Computed values

Crystal; Symmetry; System; Functional; Remark; Result
fergusonite TaLuO₄; C2/c; Oᵢ; r²SCAN with HSE06 band edges; further charges may be stable; "ZPL position for electron capture by a center of charge 0 2.88 eV; classical barrier for nonradiative electron capture in the 0 charge state 0.00 eV"
HfO2; Pca21; Si on O's site, site 4a at 0.13 0.43 0.36; r²SCAN with HSE06 band edges; further charges may be stable; "ZPL position for electron capture by a center of charge +3 3.07 eV; dFC (electron capture, initial charge state +3) 1.05 eV; mean phonon energy of the q → q − 1 electron-capture transition with q = +3 54 meV; lower bound on the Huang–Rhys factor S for electron capture in charge state +3 19.3; classical barrier for nonradiative electron capture in the +3 charge state 0.98 eV; luminescence peak if a centre of charge +3 captures an electron radiatively 2.03 eV"
4H-SiC; -; Pb_C, Wyckoff site 2b, x = 1/3, y = 2/3, z = 0.44; r²SCAN with HSE06 band edges; -; "ZPL position for electron capture by a center of charge +1 1.86 eV; dFC (electron capture, initial charge state +1) 0.35 eV; mean phonon energy of the q → q − 1 electron-capture transition with q = +1 82 meV; lower bound on the Huang–Rhys factor S for electron capture in charge state +1 4.2; classical barrier for nonradiative electron capture in the +1 charge state 1.66 eV; luminescence peak if a centre of charge +1 captures an electron radiatively 1.52 eV"
Y₆SeO₁₂; R3̄; Yᵢ; r²SCAN with HSE06 band edges; further charges may be stable; "ZPL position for electron capture by a center of charge +3 2.88 eV; classical barrier for nonradiative electron capture in the +3 charge state 0.07 eV"
PdLi₂O₂; Immm; Li_Pd; r²SCAN with HSE06 band edges; further charges may be stable; "ZPL position for electron capture by a center of charge 0 2.35 eV; dFC (electron capture, initial charge state 0) 0.58 eV; mean phonon energy of the q → q − 1 electron-capture transition with q = 0 74 meV; lower bound on the Huang–Rhys factor S for electron capture in charge state 0 7.9; classical barrier for nonradiative electron capture in the 0 charge state 1.34 eV; luminescence peak if a centre of charge 0 captures an electron radiatively 1.77 eV"
B-Ta₂O₅; -; Ge_Ta; r²SCAN with HSE06 band edges; -; "ZPL position for electron capture by a center of charge 0 3.65 eV; mean phonon energy of the q → q − 1 electron-capture transition with q = 0 65 meV"
Si₂CN₄; Aea2; In_C; HSE06; further charges may be stable; "ZPL position for electron capture by a center of charge 0 3.88 eV; classical barrier for nonradiative electron capture in the 0 charge state 2.23 eV; luminescence peak if a centre of charge 0 captures an electron radiatively 2.92 eV"
MgCu₂O₄; I4₁/a; V_Cu; r²SCAN with HSE06 band edges; further charges may be stable; zero-phonon energy for hole capture at a centre of charge +1 1.27 eV
walstromite (Ca₂BaSi₃O₉); -; Li_Ca, Wyckoff position 2i (0.27, 0.22, 0.49); r²SCAN with HSE06 band edges; further charges may be stable; "ZPL position for electron capture by a center of charge 0 4.80 eV; dFC (electron capture, initial charge state 0) 1.46 eV; mean phonon energy of the q → q − 1 electron-capture transition with q = 0 72 meV; lower bound on the Huang–Rhys factor S for electron capture in charge state 0 20.4; classical barrier for nonradiative electron capture in the 0 charge state 1.91 eV; luminescence peak if a centre of charge 0 captures an electron radiatively 3.34 eV"
TiZrPb₂O₆; R3m; Mo_Ti; HSE06; -; "zero-phonon energy for hole capture at a centre of charge +1 2.16 eV; Franck-Condon shift dFC for capture of a hole by a center of charge +1 1.00 eV; ⟨ħω⟩ (h⁺ capture, initial q = +1) 79 meV; classical NMP hole-capture barrier (initial charge state +1) 0.34 eV; peak emission energy Eem for hole capture at charge +1 (if radiative) 1.16 eV; luminescence band width at 300 K for capture of a hole by the defect with charge +1 0.69 eV"
Ca3Al2O6; I4/mmm; N on O's site, site 4e at 0 0 0.3; r²SCAN with HSE06 band edges; -; "ZPL position for electron capture by a center of charge 0 2.80 eV; dFC (electron capture, initial charge state 0) 1.19 eV; mean phonon energy of the q → q − 1 electron-capture transition with q = 0 58 meV; lower bound on the Huang–Rhys factor S for electron capture in charge state 0 20.6; luminescence peak if a centre of charge 0 captures an electron radiatively 1.61 eV"
Na2CaZrSi2O7F2; P21/c; Si vacancy, site 4e at 0.35 0.62 0.83; r²SCAN with HSE06 band edges; further charges may be stable; "ZPL position for electron capture by a center of charge -3 3.44 eV; dFC (electron capture, initial charge state -3) 1.50 eV; mean phonon energy of the q → q − 1 electron-capture transition with q = -3 69 meV; lower bound on the Huang–Rhys factor S for electron capture in charge state -3 21.8; classical barrier for nonradiative electron capture in the -3 charge state 0.62 eV; luminescence peak if a centre of charge -3 captures an electron radiatively 1.94 eV"
C8H8O2; P21/c; C vacancy, site 4e at 0.16 0.02 0.38; r²SCAN+rVV10 with HSE06 band edges; -; "ZPL position for electron capture by a center of charge +1 3.50 eV; dFC (electron capture, initial charge state +1) 0.33 eV; mean phonon energy of the q → q − 1 electron-capture transition with q = +1 151 meV; classical barrier for nonradiative electron capture in the +1 charge state 7.67 eV; luminescence peak if a centre of charge +1 captures an electron radiatively 3.17 eV; 300 K emission peak width (FWHM) for capture of a CBM electron by the +1 charge state 0.52 eV"
diamond-cubic Ge; Fd3̄m; Na_Ge; r²SCAN with HSE06 band edges; -; "zero-phonon energy for hole capture at a centre of charge -3 0.49 eV; Franck-Condon shift dFC for capture of a hole by a center of charge -3 0.16 eV; peak emission energy Eem for hole capture at charge -3 (if radiative) 0.34 eV; luminescence band width at 300 K for capture of a hole by the defect with charge -3 0.21 eV"
YOF; P2₁/c; C_O; r²SCAN with HSE06 band edges; further charges may be stable; "ZPL position for electron capture by a center of charge +1 3.60 eV; dFC (electron capture, initial charge state +1) 3.42 eV; mean phonon energy of the q → q − 1 electron-capture transition with q = +1 18 meV; lower bound on the Huang–Rhys factor S for electron capture in charge state +1 187.6; classical barrier for nonradiative electron capture in the +1 charge state 0.00 eV"
Mg₃As₂; Ia3̄; Sc_Mg; r²SCAN with HSE06 band edges; further charges may be stable; "zero-phonon energy for hole capture at a centre of charge 0 1.87 eV; Franck-Condon shift dFC for capture of a hole by a center of charge 0 0.17 eV; ⟨ħω⟩ (h⁺ capture, initial q = 0) 33 meV; S (Huang–Rhys, lower bound) for h⁺ capture at q = 0 5.2; classical NMP hole-capture barrier (initial charge state 0) 4.18 eV; peak emission energy Eem for hole capture at charge 0 (if radiative) 1.69 eV"